DFT results

compound & symmetry & functional & layer-to-layer distance in the crystal [Å] & shortest interlayer contact distance d_min [Å] \\
\hline
monoclinic PtNb2Se2S4 & C2/m, No. 12 & r2SCAN+rVV10 & 6.00 & 3.47 \\